DFT results

Task: estimate the PBEsol result for Au2In2Bi (P-3m1, no. 164).
Answer: cell volume (5 atoms) 122.3 Å³

Q: What does r2SCAN give for molybdenum monoarsenide (P-6m2, no. 187)?
A: The unit cell volume (Z = 1) is 32.35 Å³ and the volume per atom is 16.17 Å³.

Task: estimate the PBEsol result for CsKAuP (Ama2, no. 40).
Answer: unit cell volume 492.0 Å³, number of formula units Z 4 and volume per atom 30.75 Å³

Task: estimate the r2SCAN result for La2GaSbO7 (Imma, no. 74).
Answer: unit cell volume (Z = 4) 585.6 Å³

Q: What does r2SCAN give for YInS2 (R-3m)?
A: The unit cell volume (hexagonal axes, Z = 3) is 309.0 Å³.

Q: What does PBEsol give for niobium(IV) carbide (P63/mmc, no. 194)?
A: The unit cell volume is 132.0 Å³, the number of formula units Z is 6 and the volume per atom is 11.00 Å³.

Q: What does PBEsol give for Sc4PdPtAl2 (Pmm2, no. 25)?
A: The volume of the unit cell is 151.1 Å³, the number of atoms in the cell is 8 and the volume per atom is 18.89 Å³.

Task: estimate the HSE06+D3 result for RbSb (P212121).
Answer: conventional cell volume 626.6 Å³, number of formula units Z 8 and volume per atom 39.16 Å³

Task: estimate the PET-OMAD-S (machine-learned potential) result for ZnO2 (Pa-3).
Answer: cell volume (Z = 4) 115.7 Å³

Task: estimate the r2SCAN+rVV10 result for PCl3 (P-1).
Answer: unit cell volume (Z = 2) 215.7 Å³

Task: estimate the HSE06 result for GaAl(BO3)2 (R-3, no. 148).
Answer: unit cell volume (hexagonal axes) 246.9 Å³ and number of formula units Z 3

Task: estimate the vdW-DF2 result for MgSn2 (R-3m, no. 166).
Answer: cell volume V (hexagonal axes, 9 atoms) 289.5 Å³

Q: What does PBE give for CuAuO2 (R-3m, no. 166)?
A: The volume of the unit cell (hexagonal axes, Z = 3) is 176.6 Å³ and the volume per atom is 14.72 Å³.

Q: What does PBEsol give for Ba4CaTe5 (R-3m, no. 166)?
A: The conventional cell volume (hexagonal axes) is 1186 Å³ and the number of formula units Z is 3.

Q: What does GFN1-xTB (tight binding) give for Ge5Si3 (Cm)?
A: The unit-cell volume (16 atoms) is 374.6 Å³.

Task: estimate the r2SCAN+rVV10 result for Cs2NaSbBr6 (Fm-3m, no. 225).
Answer: unit cell volume 1421 Å³ and number of atoms in the cell 40

Task: estimate the r2SCAN+rVV10 result for Sc2WTe5 (C2/m, no. 12).
Answer: conventional cell volume 910.1 Å³ and number of formula units Z 4

Q: What does r2SCAN give for Y4Zr2As5P (Cm, no. 8)?
A: The unit-cell volume is 544.1 Å³ and the number of atoms in the cell is 24.

Task: estimate the r2SCAN result for FeAlGe2 (Cmmm, no. 65).
Answer: cell volume V (8 atoms) 125.5 Å³

Q: What does r2SCAN give for MoTc6C (P3m1)?
A: The unit-cell volume (8 atoms) is 106.8 Å³.

Q: What does r2SCAN give for CsCl-type LiAg?
A: The volume of the unit cell (2 atoms) is 31.25 Å³ and the volume per atom is 15.63 Å³.

Q: What does PBEsol give for SrTiIrGa (F-43m, no. 216)?
A: The volume of the unit cell (Z = 4) is 281.1 Å³.

Task: estimate the HSE06 result for CsNaS (R-3m, no. 166).
Answer: volume of the unit cell (hexagonal axes, 18 atoms) 637.5 Å³ and volume per atom 35.42 Å³

Q: What does r2SCAN give for Li2In2SiS6 (Cc, no. 9)?
A: The cell volume is 983.4 Å³, the number of formula units Z is 4 and the volume per atom is 22.35 Å³.

Q: What does HSE06+D3 give for NaZn2InTe4 (I-42m, no. 121)?
A: The unit cell volume (16 atoms) is 502.1 Å³.

Task: estimate the r2SCAN result for Cr2Si (Immm, no. 71).
Answer: conventional cell volume 288.0 Å³ and number of formula units Z 8

Q: What does r2SCAN+rVV10 give for RbKBiAs (P212121, no. 19)?
A: The volume of the conventional unit cell (16 atoms) is 593.3 Å³.

Task: estimate the r2SCAN result for MgIrP (P-62m, no. 189).
Answer: volume of the conventional unit cell 131.2 Å³ and number of atoms in the cell 9

Task: estimate the r2SCAN result for LiSr2AuO4 (P4/mmm, no. 123).
Answer: volume of the unit cell 111.7 Å³ and number of atoms in the cell 8

Q: What does PBEsol give for Rb2HgBiF6 (Fm-3m, no. 225)?
A: The unit cell volume is 853.3 Å³ and the number of formula units Z is 4.

Task: estimate the LDA result for aluminum orthotantalate (I41md, no. 109).
Answer: conventional cell volume 240.9 Å³, number of atoms in the cell 24 and volume per atom 10.04 Å³

Task: estimate the PBEsol result for NaBiHfTiO6 (F-43m, no. 216).
Answer: conventional cell volume (40 atoms) 500.7 Å³